First-principles data

Task: estimate the DFT (PBEsol) result for AgInSTe in I212121.
Answer: lowest zone-center optical phonon frequency (negative if imaginary) 18.23 1/cm, average lattice thermal conductivity at room temperature 0.929 W/(m·K) and average lattice thermal conductivity of the isotopically pure crystal at room temperature 0.931 W/(m·K)

Q: What does DFT (PBEsol) give for Co<sub>3</sub>FeCa<sub>2</sub>Si<sub>2</sub>P<sub>2</sub> in C2, No. 5 (biaxially strained by -2.4% in the (001) plane)?
A: The lowest zone-center optical phonon frequency (negative if imaginary) is 175.1 1/cm.

Q: What does DFT (PBEsol) give for Sn<sub>4</sub>Au<sub>2</sub>Ag in R-3m, No. 166?
A: The lowest zone-center optical phonon frequency (negative if imaginary) is 33.21 1/cm.

Q: What does rev-vdW-DF2 give for AuAgBa<sub>2</sub>O<sub>4</sub> in C2/m, No. 12?
A: The lowest zone-center optical phonon frequency (negative if imaginary) is 38.94 1/cm.